* cubic WAl in Fd-3m: HSE06 unit cell volume (Z = 8) 239.1 Å³, volume per atom 14.94 Å³
* orthorhombic Ti3Nb2Al in Cmmm: r2SCAN conventional cell volume (12 atoms) 206.0 Å³, volume per atom 17.17 Å³
* monoclinic Co4MnSbO8 in C2/m: PBE+U volume of the unit cell (Z = 2) 321.4 Å³, volume per atom 11.48 Å³
* Y2Te in C2/m: r2SCAN+rVV10 unit cell volume (12 atoms) 349.8 Å³, volume per atom 29.15 Å³
* orthorhombic SnGeSeTe in Pmc21: rev-vdW-DF2 unit cell volume (8 atoms) 223.7 Å³, volume per atom 27.96 Å³
* rhombohedral Ba2AuN in R-3m: MS-B86bl volume of the unit cell (hexagonal axes) 345.4 Å³, number of formula units Z 3
* tetragonal Ti4CuPt3Al8 in I4/mmm: PBEsol conventional cell volume 476.5 Å³, number of atoms in the cell 32
* tetragonal CePtSi in I41md: PBE volume of the conventional unit cell 252.2 Å³, number of atoms in the cell 12
* SrFeSbO5 in C2/c: r2SCAN+U unit cell volume 439.4 Å³, number of formula units Z 4, volume per atom 13.73 Å³
* tetragonal Fe3Pt2 in P4/mmm: r2SCAN volume of the conventional unit cell 135.3 Å³, number of atoms in the cell 10
* monoclinic Ge11Si in Cm: GFN1-xTB (tight binding) volume of the conventional unit cell (Z = 2) 580.5 Å³
* trigonal Zr10Bi7 in P-31m: r2SCAN unit cell volume (17 atoms) 404.6 Å³
* NaTi2BiO6 in R3: SevenNet-0 (machine-learned potential) cell volume V (hexagonal axes, Z = 3) 364.9 Å³
* tetragonal SrGe3Si in I4mm: HISS volume of the conventional unit cell 212.0 Å³, number of formula units Z 2, volume per atom 21.20 Å³
* monoclinic SrCaSnPbTe4 in P2/m: HSE06 volume of the conventional unit cell (8 atoms) 276.2 Å³, volume per atom 34.52 Å³
* monoclinic BaAl2O4 in P21/m: HSE06 unit-cell volume 167.1 Å³, number of formula units Z 2
* Mo3S5Se in P3m1: optPBE-vdW conventional cell volume (Z = 1) 173.1 Å³
* tetragonal GeS2 in P42/nmc: r2SCAN+D3(BJ) unit cell volume (6 atoms) 132.6 Å³
* monoclinic K2MgZn2Se4 in C2/m: r2SCAN cell volume 452.8 Å³, number of atoms in the cell 18
* TbCoC2 in Amm2: r2SCAN cell volume (Z = 2) 96.00 Å³, volume per atom 12.00 Å³
* W2TiMoTe8 in P-6m2: r2SCAN+rVV10 conventional cell volume 314.5 Å³, number of formula units Z 1, volume per atom 26.21 Å³
* monoclinic Ti4V2C5 in C2/m: r2SCAN cell volume V (Z = 2) 232.8 Å³
* FeVO3 in Pnma: r2SCAN+rVV10 cell volume V 204.2 Å³, number of atoms in the cell 20, volume per atom 10.21 Å³
* rhombohedral TiMo in R-3m: PET-MAD-S 1.6 (machine-learned potential) (remark: doubtful: it relaxed to a cell whose proportions differ from the given one's by over 8%) unit-cell volume (hexagonal axes) 97.79 Å³, number of formula units Z 3